DFT results

formula & space group & case & functional & result \\
\hline
Au$_5$Bi$_2$Sb$_2$ & C2/m, no. 12 & - & r2SCAN+rVV10 & average Au Bader charge -0.44 e; average Bi Bader charge 0.58 e; average Sb Bader charge 0.52 e \\
CdSb$_2$ & I4$_1$22, no. 98 & at T = 300 K & r2SCAN+rVV10 & cutoff frequency for 50% of the phonon heat transport in 100 nm grains 36 1/cm; cutoff frequency for 90% of the phonon heat transport in 100 nm grains 81 1/cm \\